First-principles data

crystal & space group & functional & result \\
\hline
Sr$_{2}$Pd$_{4}$AlGe$_{3}$ & P-4m2, No. 115 & r2SCAN & mean Bader charge (Sr) 1.40 e; mean Bader charge (Pd) -1.00 e; mean Bader charge (Al) 1.46 e; mean Bader charge (Ge) -0.08 e \\
La$_{3}$Ga$_{2}$ & C2/c, No. 15 & r2SCAN & mean Bader charge (La) 0.98 e; mean Bader charge (Ga) -1.47 e \\